Formula & Symmetry & System & Theory & Lowest optical phonon at the zone centre (negative if imaginary) [cm⁻¹] \\
\hline
Au2 Ge1 Te4 Zn1 & I-42m, No. 121 & - & DFT (r2SCAN) & 20.40 \\
O2 S1 & P212121, No. 19 & at 8 GPa & r2SCAN+D3(BJ) & 101.1 \\